Simulation summary

Formula; Space group; Case; Theory; Remark; Work function [eV]
TiTa₂WN₄; P3m1, no. 156; (112̄0) slab, 5.8-Å-thick slab; r2SCAN+D3(BJ)+SOC; -; 4.41
Pd₃AuSn₂Sb₆; R3̄, no. 148; (0001) slab, 7.5-Å-thick slab; r2SCAN+SOC; doubtful: the k-mesh, or the interpolation on it, may be too coarse; 4.61
MgCu2Si2; I4/mmm; (102) surface; GGA-PBEsol; -; 4.28
Pt3B2; R-3c; (10-14) surface; r²SCAN; -; 5.07
HfZrAu₂Ga₂; P6̄m2, no. 187; (0001) slab, outermost layer Hf, subsurface Au; r²SCAN; -; 3.23
Sr2Ag3Au; Cm; (20-1) surface, ending in SrAg over Au; r²SCAN; -; 2.62
Ta₃Cr; -; (110) slab, slab thickness of about 9 Å; GGA-PBEsol; -; 4.71
Zr₂Sn; Pnma, no. 62; (101) slab; r²SCAN; -; 3.95
CeNiAs; P-6m2; (10-11) surface, ending in As over Ce; r²SCAN; -; 3.72
Sr₂Ga₂Ge; C2/m, no. 12; (010) slab, 8.4-Å-thick slab; r²SCAN; -; 3.31
YCoNi; Imma, no. 74; (211) slab; r²SCAN; -; 3.38
MgScTa₂N₄; P3̄m1, no. 164; (0001) slab; r²SCAN; -; 3.40
Rh₈In; I4/mmm, no. 139; (110) slab, 11.5-Å-thick slab; r²SCAN; -; 4.97
TbNiGa; Pnma, no. 62; (100) slab, outermost layer a half layer of Tb, subsurface Ga; r²SCAN; -; 3.40
Mg₃Rh₄Sb; R3̄m, no. 166; (101̄1) slab, outermost layer a half layer of Mg, subsurface Rh, Mg, Rh and Sb; r²SCAN; -; 3.85
Y2MnCoSi2C; Cm; (100) surface, ending in half a plane of Y over Si; r²SCAN; -; 3.49
NdCo₂B₂; I4/mmm, no. 139; (001) slab, outermost layer B, subsurface 2 Co; r²SCAN; -; 5.48
Pd₅In₂Ge; Pbam, no. 55; (100) slab, 5.6-Å-thick slab; v2-sregTM; -; 4.57
MnAu₈Cu₂; -; (110) slab, approximately 8 Å thick, indexed in the ordered unit cell, with Ag on the outermost Au sites; WC; -; 4.46
BaNiSn; P2₁3, no. 198; (001) slab, 13.7-Å-thick slab; GGA-PBEsol; doubtful: this method may have relaxed the cell to another structure than the given one; 3.22
InAsTe₃; P2₁/c, no. 14; (101) slab; r²SCAN; -; 5.10
YSc₂Te₄; C2/m, no. 12; (001) slab, 19.2-Å-thick slab; r2SCAN+SOC; -; 4.68
RhAg₃Zn₄; P4/mmm, no. 123; (110) slab, 8.6-Å-thick slab; r²SCAN; -; 4.64
MoRu₆Al₅; Immm, no. 71; (100) slab, outermost layer MoRu₆Al₅, subsurface MoRu₆Al₅; r²SCAN; -; 4.81